Computed values

Within r2SCAN, Cu2Mn2O7 (space group C2/c) is found to have a critical temperature for antiferromagnetic order of 281 K, a T_MF of 477 K, an asymptotic Curie temperature of -379 K and a lowest magnon velocity of 20 km s⁻¹.